Calculated properties

HSE06 hybrid DFT gives Be2Si3CN4 (space group I-4m2) a net magnetic moment of 0.00 μB per formula unit. r2SCAN meta-GGA predicts that Ca3Ti2VN6 (space group P-3m1) (remark: the magnetic order is undecided) has a net magnetic moment of 1.00 μB per formula unit. PBEsol+SOC gives ZrNiAl-type GdPdAl a net magnetic moment of 7.07 μB per formula unit. DFT (PBEsol) predicts that ZrGeSb (space group P4/nmm) has a net magnetic moment of 0.00 μB per formula unit. r2SCAN meta-GGA predicts that Ti9Ta4Al11 (space group Cmmm) has a net magnetic moment of 2.28 μB per formula unit. DFT (PBE) gives Co7Fe3 (space group P3m1) (remark: another spin order may be lower) a net magnetic moment of 18.40 μB per formula unit. r2SCAN meta-GGA predicts that Eu2Sc2Ge2O (space group I4/mmm) has a net magnetic moment of 13.94 μB per formula unit. r2SCAN+rVV10 predicts that TlCaF3 (space group C2/m) has a net magnetic moment of 0.00 μB per formula unit. r2SCAN meta-GGA predicts that ThCo3Ni2 (space group Cmmm) has a net magnetic moment of 4.80 μB per formula unit. r2SCAN meta-GGA gives TiMnO4 (space group Cmmm) (remark: other calculations of this phase find no net moment) a net magnetic moment of 3.0 μB per formula unit. r2SCAN meta-GGA predicts that Lu2Fe2Ga11 (space group P4/mmm) has a net magnetic moment of 0.00 μB per formula unit. DFT (PBEsol) gives SrCu3Ge4O12 (space group Im-3) a net magnetic moment of 3.0 μB per formula unit. r2SCAN meta-GGA predicts that SrAg (space group Pm-3m) has a net magnetic moment of 0.00 μB per formula unit. revPBE+U gives O'3-sodium nickel dioxide (space group C2/m) (remark: other calculations of this phase find no net moment) a net magnetic moment of 1.0 μB per formula unit. r2SCAN meta-GGA predicts that Rb3Gd2O5 (space group P2/m) has a net magnetic moment of 0.00 μB per formula unit. r2SCAN meta-GGA predicts that orthorhombic Ca3AsN has a net magnetic moment of 0.00 μB per formula unit.